Calculated properties

We ran HSE06+SOC on n-type conduction in hexagonal lithium beryllium antimonide (LiBeSb) (P63mc) and found that its highest power factor over relaxation time (300 K) is 20 ×10¹⁰ W/(m K² s), its highest power factor over relaxation time (600 K) is 76 ×10¹⁰ W/(m K² s) and its highest power factor over relaxation time (900 K) is 150 ×10¹⁰ W/(m K² s).

When holes in GaSiTe3 (P-31m) is calculated with HSE06+SOC, the highest power factor over relaxation time (300 K) is 15 ×10¹⁰ W/(m K² s), the highest power factor over relaxation time (600 K) is 33 ×10¹⁰ W/(m K² s) and the highest power factor over relaxation time (900 K) is 49 ×10¹⁰ W/(m K² s).

When holes in BiGaSe3 (Ama2) is calculated with r2SCAN+SOC (remark: The undoped crystal's own electrons and holes change the coefficient by 10 μV/K or more up to 10¹⁸ per cm³ at 900 K, and the second set's often at heavier doping and lower temperature too. Those values hang on the gap, and on giving electrons and holes the same relaxation time. r2SCAN usually makes a gap too narrow. HSE06 gives these bands a gap of 1.48 eV), the highest power factor over relaxation time (300 K) is 14 ×10¹⁰ W/(m K² s), the highest power factor over relaxation time (600 K) is 25 ×10¹⁰ W/(m K² s) and the highest power factor over relaxation time (900 K) is 34 ×10¹⁰ W/(m K² s).

When n-type conduction in trigonal ytterbium magnesium antimonide (YbMg2Sb2) (P-3m1) is calculated with HSE06+SOC, the highest power factor over relaxation time (300 K) is 12 ×10¹⁰ W/(m K² s), the highest power factor over relaxation time (600 K) is 37 ×10¹⁰ W/(m K² s) and the highest power factor over relaxation time (900 K) is 68 ×10¹⁰ W/(m K² s).

We ran r2SCAN+SOC on n-type conduction in monoclinic thallium telluride (Tl2Te3) (C2/c) (remark: The undoped crystal's own electrons and holes change the coefficient by 10 μV/K or more up to 10¹⁸ per cm³ at 600 K and up to 10¹⁹ at 900 K, and the second set's often at heavier doping and lower temperature too. Those values hang on the gap, and on giving electrons and holes the same relaxation time. r2SCAN usually makes a gap too narrow. HSE06 gives these bands a gap of 0.68 eV) and found that its highest power factor over relaxation time (300 K) is 13 ×10¹⁰ W/(m K² s), its highest power factor over relaxation time (600 K) is 37 ×10¹⁰ W/(m K² s) and its highest power factor over relaxation time (900 K) is 56 ×10¹⁰ W/(m K² s).

We ran HSE06+SOC on holes in Ba5Zn2(BO3)4F2 (C2/c) (remark: The holes are so heavy that they may hop rather than move in bands, which the calculation assumes) and found that its highest power factor over relaxation time (300 K) is 1.5 ×10¹⁰ W/(m K² s), its highest power factor over relaxation time (600 K) is 1.4 ×10¹⁰ W/(m K² s) and its highest power factor over relaxation time (900 K) is 2.1 ×10¹⁰ W/(m K² s).

When free holes in rhombohedral B3O9Sr3Y (R-3) is calculated with r2SCAN+SOC (remark: The holes are so heavy that they may hop rather than move in bands, which the calculation assumes), the highest power factor over relaxation time (300 K) is 8.9 ×10¹⁰ W/(m K² s), the highest power factor over relaxation time (600 K) is 8.3 ×10¹⁰ W/(m K² s) and the highest power factor over relaxation time (900 K) is 7.4 ×10¹⁰ W/(m K² s).

We ran r2SCAN+SOC on n-type conduction in cubic calcium aluminum oxide (Ca4Al6O13) (I-43m) and found that its highest power factor over relaxation time (300 K) is 2.9 ×10¹⁰ W/(m K² s), its highest power factor over relaxation time (600 K) is 8.0 ×10¹⁰ W/(m K² s) and its highest power factor over relaxation time (900 K) is 14 ×10¹⁰ W/(m K² s).

We ran HSE06+SOC on electrons in BaSnF4 (P4/nmm) and found that its highest power factor over relaxation time (300 K) is 12 ×10¹⁰ W/(m K² s), its highest power factor over relaxation time (600 K) is 24 ×10¹⁰ W/(m K² s) and its highest power factor over relaxation time (900 K) is 35 ×10¹⁰ W/(m K² s).

We ran HSE06+SOC on free holes in tetragonal barium aluminum silicide (BaAl2Si2) (I4/mmm) and found that its highest power factor over relaxation time (300 K) is 0.66 ×10¹⁰ W/(m K² s), its highest power factor over relaxation time (600 K) is 0.93 ×10¹⁰ W/(m K² s) and its highest power factor over relaxation time (900 K) is 1.7 ×10¹⁰ W/(m K² s).

When n-type conduction in trigonal Ca3S2Se (P-3m1) is calculated with HSE06+SOC, the highest power factor over relaxation time (300 K) is 11 ×10¹⁰ W/(m K² s), the highest power factor over relaxation time (600 K) is 29 ×10¹⁰ W/(m K² s) and the highest power factor over relaxation time (900 K) is 53 ×10¹⁰ W/(m K² s).

We ran r2SCAN+SOC on free holes in rhombohedral platinum selenide (PtSe2) (R-3m) (remark: The undoped crystal's own electrons and holes change the coefficient by 10 μV/K or more up to 10¹⁹ per cm³ at 300 K, up to 10²⁰ at 600 K and up to 10²⁰ at 900 K, and the second set's often at heavier doping and lower temperature too. Those values, of which some even have their sign reversed, hang on the gap, and on giving electrons and holes the same relaxation time. r2SCAN usually makes a gap too narrow. HSE06 gives these bands a gap of 0.46 eV) and found that its highest power factor over relaxation time (300 K) is 8.1 ×10¹⁰ W/(m K² s), its highest power factor over relaxation time (600 K) is 20 ×10¹⁰ W/(m K² s) and its highest power factor over relaxation time (900 K) is 25 ×10¹⁰ W/(m K² s).